Calculated properties

At the r2SCAN+rVV10 level, Ba₃Te₂Se (space group P-3m1, No. 164) shows a pressure coefficient of the band gap dE_g/dP of -56.5 meV/GPa, a computed band-gap deformation potential dE_g/d ln V of 1.97 eV, a computed dE_g^dir/d ln V of 2.05 eV and a hydrostatic bulk modulus of 34.8 GPa.

At the r2SCAN+rVV10 level, SrCeP₂ (space group R-3m, No. 166) shows a pressure coefficient of the band gap dE_g/dP of 15.8 meV/GPa, a computed band-gap deformation potential dE_g/d ln V of -1.07 eV, a computed dE_g^dir/d ln V of -1.30 eV and a hydrostatic bulk modulus of 67.7 GPa.

According to r2SCAN, orthorhombic Ru₂Ge₃ has a pressure coefficient of the band gap dE_g/dP of 1.9 meV/GPa, a computed band-gap deformation potential dE_g/d ln V of -0.35 eV, a computed dE_g^dir/d ln V of -0.35 eV and a hydrostatic bulk modulus of 185 GPa.

At the r2SCAN+U level, CoCrWO₆ (space group P4₂nm, No. 102) shows a pressure coefficient of the band gap dE_g/dP of -9.6 meV/GPa, a computed band-gap deformation potential dE_g/d ln V of 2.12 eV, a logarithmic volume derivative of the magnetic moment of 1.41 and a hydrostatic bulk modulus of 221 GPa.